First-principles data

Task: estimate the r²SCAN result for ZnSeO3 (Pbca, #61).
Answer: mean longitudinal optical phonon energy 49 meV